DFT results

Calculations on BaSr$_{3}$Zr$_{4}$O$_{12}$ in Pm, monoclinic with PBE yield a volume of the unit cell (20 atoms) of 288.9 Å³.

With r2SCAN-L, we obtain for YRu in Pm-3m a volume of the unit cell (Z = 1) of 39.45 Å³.

With PBEsol, we obtain for MnFe$_{3}$Ni$_{4}$ in P2/m, monoclinic a unit cell volume (8 atoms) of 86.05 Å³.

Calculations on Ba$_{3}$SrSn$_{3}$Si in Pmn2$_{1}$, orthorhombic with r2SCAN yield a volume of the unit cell of 584.2 Å³ and a number of atoms in the cell of 16.

Calculations on Sr$_{2}$SnVO$_{6}$ in P2$_{1}$/c, monoclinic with r2SCAN+U yield a unit cell volume (20 atoms) of 248.0 Å³.

With r2SCAN, we obtain for Ga$_{2}$Y$_{3}$N$_{5}$ in R3m, rhombohedral a volume of the conventional unit cell (hexagonal axes, Z = 3) of 465.6 Å³.

Calculations on SrBiF$_{5}$ in C2/c, monoclinic with PBEsol yield a unit-cell volume of 400.9 Å³ and a number of atoms in the cell of 28.

With MACE-MPA-0 (machine-learned potential), we obtain for NiSiP2 in C2 a unit-cell volume (8 atoms) of 134.8 Å³.